Computed values

Cd4BeS5 (I-4, #82), self-localized electron by DFT-r2SCAN (remark: no self-trapped carrier was found) -> energy gain upon self-trapping 0.00 eV
Th2S3-type titanium(III) oxide by DD-r2SCANH -> theoretical E_g 0.6 eV [experimental value: Ti2O3 (corundum, R-3c): band gap = 0.2 eV (approximate, semiconducting phase below 390 K)]
pyrochlore Lu2V2O7, bands: r2scan, kelvin: 600 by r2SCAN+DMFT on the frontier bands at 600 K, paramagnetic -> theoretical electronic gap of the paramagnetic phase from dynamical mean-field theory applied to the frontier bands 2.0 eV, single-axis long-lived local moment of the paramagnetic phase with the frontier bands treated in DMFT 1 μB
Pb3Cd5S6Te2 (Cm, #8), As_S (site 2 of 6), 1/12 substitution by DFT-PBEsol -> substitutional energy 1.9 eV